Task: estimate the r²SCAN result for As2C2NbV3 in No. 156.
Answer: number of 4d electrons per niobium atom in filled states 4.2, number of 3d electrons per vanadium atom in filled states 3.9, occupied V 3d band centre relative to E_F -2.94 eV, number of 2p electrons per carbon atom in filled states 3.3, occupied C 2p band centre relative to E_F -4.60 eV and number of 4s electrons per arsenic atom in filled states 1.6

Q: What does r²SCAN give for Al3Ir2La in No. 191?
A: The number of 3p electrons per aluminum atom in filled states is 2.1 and the occupied Al 3p band centre relative to E_F is -3.97 eV.

Task: estimate the r²SCAN result for DySnGe in Cmcm.
Answer: number of 4s electrons per germanium atom in filled states 1.4, occupied Ge 4s band centre relative to E_F -8.32 eV, number of 4p electrons per germanium atom in filled states 2.8 and occupied Ge 4p band centre relative to E_F -2.61 eV

Task: estimate the r²SCAN+rVV10 result for Bi2I2SSe in No. 6.
Answer: number of 6s electrons per bismuth atom in filled states 2.0, bismuth 6s band centre (filled states only, valence band top at zero) -9.97 eV, number of 6p electrons per bismuth atom in filled states 2.3, number of 4p electrons per selenium atom in filled states 4.5, selenium 4p band centre (filled states only, valence band top at zero) -1.79 eV and number of 3p electrons per sulfur atom in filled states 4.6

Task: estimate the r²SCAN result for LaRhZn in No. 62.
Answer: number of 5d electrons per lanthanum atom in filled states 2.4, occupied La 5d band centre relative to E_F -2.40 eV, number of 4f electrons per lanthanum atom in filled states 0.2, occupied La 4f band centre relative to E_F -1.81 eV, number of 4d electrons per rhodium atom in filled states 8.5 and occupied Rh 4d band centre relative to E_F -2.26 eV

Task: estimate the r²SCAN+U result for B2FeO4 in No. 2.
Answer: number of 3d electrons per iron atom in filled states 6.2, iron 3d band centre (filled states only, valence band top at zero) -3.34 eV, number of 2p electrons per boron atom in filled states 1.0, boron 2p band centre (filled states only, valence band top at zero) -7.04 eV, number of 2p electrons per oxygen atom in filled states 5.0 and oxygen 2p band centre (filled states only, valence band top at zero) -5.00 eV

Q: What does r²SCAN+rVV10 give for ILa2Si2 in No. 74?
A: The number of 5d electrons per lanthanum atom in filled states is 2.2, the occupied La 5d band centre relative to E_F is -2.81 eV, the number of 4f electrons per lanthanum atom in filled states is 0.2, the occupied La 4f band centre relative to E_F is -2.24 eV, the number of 3p electrons per silicon atom in filled states is 2.7 and the occupied Si 3p band centre relative to E_F is -3.08 eV.

Task: estimate the r²SCAN result for AuCu3Zn3 in No. 2.
Answer: number of 3d electrons per copper atom in filled states 9.8, occupied Cu 3d band centre relative to E_F -3.07 eV, number of 5d electrons per gold atom in filled states 9.8, occupied Au 5d band centre relative to E_F -5.49 eV, number of 3d electrons per zinc atom in filled states 10 and occupied Zn 3d band centre relative to E_F -7.86 eV

Q: What does r²SCAN give for Ga3La5 in No. 140?
A: The number of 4p electrons per gallium atom in filled states is 2.2 and the occupied Ga 4p band centre relative to E_F is -1.20 eV.

Task: estimate the r²SCAN+rVV10 result for Ag2CdCl8Tl in No. 10.
Answer: number of 6s electrons per thallium atom in filled states 1.1, thallium 6s band centre (filled states only, valence band top at zero) -6.70 eV, number of 6p electrons per thallium atom in filled states 1.3, number of 4d electrons per silver atom in filled states 9.7, silver 4d band centre (filled states only, valence band top at zero) -2.58 eV and number of 4d electrons per cadmium atom in filled states 10

Task: estimate the r²SCAN result for Hf2TiZn5 in No. 139.
Answer: number of 5d electrons per hafnium atom in filled states 3.7, occupied Hf 5d band centre relative to E_F -2.01 eV, number of 3d electrons per titanium atom in filled states 3.4, occupied Ti 3d band centre relative to E_F -1.78 eV, number of 3d electrons per zinc atom in filled states 9.9 and occupied Zn 3d band centre relative to E_F -7.68 eV

Task: estimate the r²SCAN result for GaSiTi2 in No. 38.
Answer: number of 3d electrons per titanium atom in filled states 3.0, occupied Ti 3d band centre relative to E_F -1.60 eV, number of 4s electrons per gallium atom in filled states 1.1, occupied Ga 4s band centre relative to E_F -7.06 eV, number of 4p electrons per gallium atom in filled states 2.5 and occupied Ga 4p band centre relative to E_F -3.17 eV

Q: What does r²SCAN+rVV10 give for Cs3YTh2S6 in C2/m?
A: The number of 3p electrons per sulfur atom in filled states is 4.8 and the occupied S 3p band centre relative to E_F is -4.36 eV.

Task: estimate the r²SCAN result for InPd6Sn in No. 123.
Answer: number of 5s electrons per tin atom in filled states 1.4, occupied Sn 5s band centre relative to E_F -7.53 eV, number of 5p electrons per tin atom in filled states 2.3 and occupied Sn 5p band centre relative to E_F -4.19 eV

Task: estimate the r²SCAN+rVV10 result for C16H13N3O2 in P-1.
Answer: number of 2p electrons per carbon atom in filled states 2.8, carbon 2p band centre (filled states only, valence band top at zero) -5.01 eV, number of 1s electrons per hydrogen atom in filled states 0.7, hydrogen 1s band centre (filled states only, valence band top at zero) -5.64 eV, number of 2p electrons per oxygen atom in filled states 4.3 and oxygen 2p band centre (filled states only, valence band top at zero) -3.96 eV

Q: What does r²SCAN give for ThTl3 in No. 221?
A: The number of 6d electrons per thorium atom in filled states is 2.9, the occupied Th 6d band centre relative to E_F is -2.31 eV, the number of 5f electrons per thorium atom in filled states is 0.4, the occupied Th 5f band centre relative to E_F is -1.20 eV, the number of 6s electrons per thallium atom in filled states is 1.3 and the occupied Tl 6s band centre relative to E_F is -6.37 eV.